Calculated properties

Compound; Space group; Theory; Colour parameter L*; Redness (a*); Colour coordinate b*; Colour coordinate C* (CIELAB)
Zr6MnRu5; Immm; DFT (r2SCAN); 78; 0.00; 2; 2
Pd3Au2In8; Cmmm; DFT (r2SCAN); 84; 0.00; -2; 2
BiSrBaF2; I4mm; r2SCAN+rVV10; 69; 13; 57; 59
Sn2InPd2RhLa3; Amm2; DFT (r2SCAN); 75; 0.00; 2; 2
HfPd6Cu5; Cmmm; DFT (r2SCAN); 80; 1; -2; 3
In2CuMg6; P-62m; DFT (r2SCAN); 92; 1; 0.00; 1
Zr6GeP2; P-62m; DFT (r2SCAN); 83; -6; 21; 22
BaNi2Al2; P4/nmm; DFT (r2SCAN); 80; 0.00; 9; 9
Rh2PdSe4; C2/m; DFT (r2SCAN); 77; 1; 5; 5
Cu3Ni4Fe; I4/mmm; DFT (r2SCAN); 85; 1; 3; 3
Sn3Pt4CaBa2; P-4m2; DFT (r2SCAN); 75; 6; 16; 17
Al3PtZr3; Cmcm; DFT (r2SCAN); 76; 0.00; 5; 5
RhNi3; C2/m; DFT (r2SCAN); 87; 0.00; -1; 1
InRhLa; C2/m; DFT (r2SCAN); 77; 1; 5; 5
Mn3Fe; I4/mmm; DFT (r2SCAN); 80; 1; 1; 1
SnAu7; C2/m; DFT (r2SCAN); 87; 1; 12; 12